First-principles data

- scandium zirconium nitride ScZr2N2 in Immm: DFT-r2SCAN unit-cell volume (10 atoms) 145.2 Å³